{"compound": "Zr2Co2PSb", "space_group": "R3m", "method": "SevenNet-l3i5 (machine-learned potential)", "conventional cell volume (hexagonal axes) [Å³]": 319.3, "number of atoms in the cell": 18}
{"compound": "AlSbO2", "space_group": "No. 12", "method": "PBEsol", "unit cell volume [Å³]": 102.4, "number of formula units Z": 2, "volume per atom [Å³]": 12.80}
{"compound": "CrRu2In", "space_group": "R-3m", "method": "MACE-MPA-0 (machine-learned potential)", "remark": "not the ground state", "cell volume V (hexagonal axes, 12 atoms) [Å³]": 183.1}
{"compound": "MnNbF6", "space_group": "Fm-3m", "method": "r²SCAN+U+rVV10", "volume of the unit cell [Å³]": 543.0, "number of atoms in the cell": 32}